{"compound": "trigonal LiPbCeBr₆", "space_group": "#163", "method": "r²SCAN+U", "Pb 6s orbital occupancy per atom": 2.0, "Pb 6s-band center vs. VBM (occupied states) [eV]": -7.29, "Pb 6p orbital occupancy per atom": 1.3, "Ce 5d orbital occupancy per atom": 1.6, "Ce 4f orbital occupancy per atom": 1.2, "Ce 4f-band center vs. VBM (occupied states) [eV]": -0.13}
{"compound": "hexagonal Nb₄AuSnC₂", "space_group": "#187", "method": "r2SCAN", "Sn 5p orbital occupancy per atom": 2.7, "barycentre of the filled part of the Sn 5p band referenced to the Fermi energy [eV]": -3.85, "C 2p orbital occupancy per atom": 3.2, "barycentre of the filled part of the C 2p band referenced to the Fermi energy [eV]": -4.66}